r²SCAN+rVV10 run on Ba7B4S13 (C2/c), interstitial Ag (remark: may include the filling of a band) finished: interstitial silver binding energy = -1.73 eV